amorphous Al53Ba22Hf13Sr12 oxide
functional: r2SCAN+rVV10
remark: a learned potential made the glass
vibrational entropy at 300 K: 2.43 k_B per atom
energy of zero-point motion: 73.0 meV/atom